Simulation summary

With DFT (PBEsol), we obtain for PtRb₂Si₂ (space group P-3m1, no. 164) a softest optical mode frequency at q = 0 (negative if unstable) of 15.14 cm^-1.

With HSE06 hybrid DFT, we obtain for BaSiB₂O₆ (space group P1, no. 1) a calculated smallest direct band-gap energy E_g,dir of 7.70 eV.

With r2SCAN meta-GGA, we obtain for chalcopyrite InLiS₂ (space group I-42d, no. 122) a ground-state exciton binding energy including lattice screening of 0.0768 eV, a radius a_X of the lowest-lying exciton (lattice polarisation included) of 12.9 angstrom, an energy below which phonons contribute 90% of the ionic screening of 51 meV, a fraction of the lowest exciton's binding energy lost to lattice screening of 43 % and a direct exciton binding energy relative to the highest polar optical phonon energy of 1.51.

With DFT (PBEsol), we obtain for Cd₂AsCl (space group P3m1, no. 156) an a of 4.433 angstrom, a unit cell dimension c of 6.738 angstrom, a ρ_calc of 4.853 g/cc, a nearest-neighbor distance averaged over all atoms of 2.605 angstrom and an average distance between As and its 4 nearest neighbours of 2.561 angstrom.

In the lab, BiOI (P4/nmm) shows a smallest direct gap of 1.94 eV (298 K, optical absorption). Calculations on tetragonal BiOI (space group P4/nmm) with HSE06 hybrid DFT yield a calculated smallest direct band-gap energy E_g,dir of 2.63 eV.

With r2SCAN with independent particles and G0W0's gap, we obtain for AlTiTaO6 (space group P-421m) an ion-clamped dielectric constant within the independent-particle approximation (IPA) of 4.47, an Abbe number V_d of 30.5, a variation of the optical absorption onset with polarisation of 0.06 eV and an absorption coefficient at 285 nm of 0.01 per μm.

With DFT (PBEsol), we obtain for Cd₃ZnLi₄As₄ (space group P-43m, no. 215) a ρ_calc of 5.211 g/cc, a nearest-neighbor distance averaged over all atoms of 2.630 angstrom, an a of 6.150 angstrom, an average distance between Zn and its 4 nearest neighbours of 2.562 angstrom and an average distance between Cd and its 4 nearest neighbours of 2.699 angstrom.

With PET-OMat-S (machine-learned potential), we obtain for infinite-layer CuCaO₂ (-1% biaxial strain in the (100) plane) a total energy per atom referenced to zero strain of 1.569 meV atom⁻¹ and an avg. in-plane stress (+ = tension) of -2.182 GPa.

Calculations on an ordered Hf₀.₂₅Zr₀.₇₅(11-20) slab (space group P-6m2, no. 187) (7.9 Å film) with RPBE (remark: doubtful: it includes the strain energy of another functional's geometry) yield a surface energy γ of 1.56 J/m².

With r2SCAN+U, we obtain for PdCoK₂F₆ (space group Fm-3m, no. 225) a ΔE_f of -2.41 eV per atom.

With r2SCAN+U, we obtain for Co₂LuKO₅ (space group P4/mmm, no. 123) a largest site-resolved magnetic moment of 2.71 μ_B, a magnetisation μ_0M of 0.00 T and an energy of the lowest non-ferromagnetic order relative to the ferromagnetic state of -366 meV per magnetic atom.

With HSE06 with spin-orbit coupling, we obtain for BiBeSrH (space group P3m1, no. 156) a difference between the direct and fundamental band gaps (HSE06+SOC) of 0.61 eV and a decrease in the HSE06 bandgap on including SOC of 0.56 eV.

With r2SCAN+rVV10, we obtain for Ba₂Rb₅O (space group I-4m2, no. 119) a net magnetic moment μ of 0.00 μB per atom.

As measured, CuI (F-43m) has a band gap of 3.12 eV (zincblende, 4 K, exciton absorption series). With DD-r2SCANH with spin-orbit coupling, we obtain for gamma-CuI (space group F-43m) a calculated band gap of 2.91 eV.

Calculations on FeK₂I₄ (space group P2₁/m, no. 11) with r2SCAN+rVV10 yield a net magnetic moment μ of 0.00 μB per atom.

Calculations on RuO₂ (space group P4₂/mnm, no. 136) (+0.5% uniaxial strain along [001]) with DFT (PBEsol) yield an average transverse strain of -0.184 %.